DFT results

r²SCAN gives Ra₂EuNbO₆ (Fm3̄m, cubic) a volume of the conventional unit cell of 639.6 Å³ and a number of atoms in the cell of 40.
r²SCAN gives Ca₃LaAu₄ (Im3̄m, cubic) a cell volume V of 388.8 Å³ and a number of atoms in the cell of 16.
r²SCAN predicts that TaAgCu₄ (F4̄3m, cubic) has a volume of the conventional unit cell of 316.1 Å³ and a number of formula units Z of 4.
r²SCAN predicts that Mg₉V₂O₁₂ (C2/m, monoclinic) has a volume of the conventional unit cell of 441.6 Å³, a number of formula units Z of 2 and a volume per atom of 9.600 Å³.
PBEsol predicts that W has a unit-cell volume of 31.36 Å³ and a number of atoms in the cell of 2.
r²SCAN predicts that RbAl(SeO₄)₂ (P3̄, trigonal) has a volume of the conventional unit cell of 178.7 Å³ and a number of atoms in the cell of 12.
r2SCAN+rVV10 gives K₂BeSnCl₆ (R3, rhombohedral) a unit cell volume (hexagonal axes) of 925.2 Å³ and a number of formula units Z of 3.
SCAN predicts that Mg₃NbAu₄ (P4/mmm, tetragonal) has a unit-cell volume of 134.9 Å³ and a number of atoms in the cell of 8.
revPBE+D3 predicts that NaLiHSiB₃O₈ (P2₁/c, monoclinic) has a cell volume V (Z = 4) of 598.2 Å³ and a volume per atom of 9.970 Å³.
r²SCAN predicts that NaLi4CuSb2 (R3m) has a volume of the conventional unit cell (hexagonal axes, 24 atoms) of 421.4 Å³.
r²SCAN predicts that TiMo3N4 (C2/m) has a cell volume V of 157.8 Å³, a number of atoms in the cell of 16 and a volume per atom of 9.861 Å³.
HSE06+D3 predicts that C₁₈H₁₄O₂Se₂ (P1̄, triclinic) has a volume of the unit cell (Z = 1) of 395.3 Å³.
r2SCAN+U+rVV10 predicts that Cu₂CoI₄ (P4̄2m, tetragonal) has a volume of the conventional unit cell of 210.4 Å³ and a number of formula units Z of 1.
r2SCAN+D4 predicts that AlGeH₃CO₃ (R3̄, rhombohedral) has a unit cell volume (hexagonal axes) of 605.3 Å³ and a number of formula units Z of 6.
SOGGA predicts that PdCuSn (P4/nmm, tetragonal) has a unit-cell volume (Z = 2) of 97.07 Å³.
r²SCAN gives CsSc₆Ir₅PtAl₂Te₂ (P4̄m2, tetragonal) a volume of the conventional unit cell (17 atoms) of 360.6 Å³.
r²SCAN gives TiCuZnSn (Pmmm, orthorhombic) a unit cell volume of 63.56 Å³, a number of formula units Z of 1 and a volume per atom of 15.89 Å³.
r²SCAN gives Rb₃KRh₂O₆ (C2/m, monoclinic) a unit cell volume of 525.8 Å³ and a number of atoms in the cell of 24.
PET-OMAD-S (machine-learned potential) predicts that Pb₄SnS₄Te (I4mm, tetragonal) has a conventional cell volume of 553.0 Å³ and a number of atoms in the cell of 20.
r²SCAN predicts that SrCd2Bi2 (P-3m1) has a unit cell volume (5 atoms) of 163.7 Å³.
PBEsol gives NaCl-type ScSb a volume of the unit cell (8 atoms) of 195.5 Å³.
SCAN predicts that Cu has a unit cell volume of 45.01 Å³ and a number of atoms in the cell of 4.
PBE predicts that TaW3Si3Ge (Pmm2) has a conventional cell volume of 122.8 Å³ and a number of atoms in the cell of 8.
MACE-MPA-0 (machine-learned potential) gives V₇Ge (Pm3̄, cubic) a cell volume V of 106.7 Å³ and a number of atoms in the cell of 8.
r2SCAN+rVV10 predicts that C₁₅H₁₂Cl₂N₂ (P1̄, triclinic) has a volume of the unit cell of 631.8 Å³ and a number of formula units Z of 2.
r2SCAN+D3(BJ) predicts that C₈H₆S₂ (P2₁/c, monoclinic) has a volume of the conventional unit cell of 366.0 Å³ and a number of formula units Z of 2.
AM05 gives Hf₂BiN (P6₃/mmc, hexagonal) a conventional cell volume (Z = 2) of 136.9 Å³.
r2SCAN+rVV10 predicts that InGaPaCl₆ (P3̄1c, trigonal) has a unit cell volume (Z = 2) of 585.5 Å³.
r²SCAN gives HfZrFeNi (Amm2) a cell volume V of 128.1 Å³ and a number of formula units Z of 2.
r²SCAN gives Cs₂Ba₂Cl₃Br₃ (Pmm2, orthorhombic) a unit cell volume (10 atoms) of 459.0 Å³.
HSE06 gives CdHgSSe (Pmn2₁, orthorhombic) a unit cell volume of 219.5 Å³, a number of atoms in the cell of 8 and a volume per atom of 27.43 Å³.
rev-vdW-DF2 gives LiGeCl₃ (P6₃, hexagonal) a volume of the unit cell (10 atoms) of 231.7 Å³.